[r2SCAN+rVV10] RaGdCl5 (C2/c): E_above_hull = 0.0 meV per atom, energy of cohesion = 4.62 eV atom⁻¹, ρ = 5.02 g/cm³, spin-orbit-corrected formation energy per atom = -2.833 eV atom⁻¹
[r2SCAN+rVV10] cubic Na2Te(110) on rhombohedral InGaZnO4(11-20): work of separation per unit area = 0.758 J/m², shortest interatomic distance across the interface = 2.21 Å, interface dipole Δ = -0.668 eV